DFT results

compound, space group, theory, calculated E_gap [eV]
BaZnCm2S5, I4/mcm, HSE06, 2.3
pyrochlore-type scandium disilicate, -, HSEsol, 5.6
Cu2HgIn2Se5, Cm, HSE06, 0.4
Rb2BiPaO6, Fm-3m, r2SCAN, 1.9
C26H38CuN4O8, P1, r2SCAN+rVV10, 1.9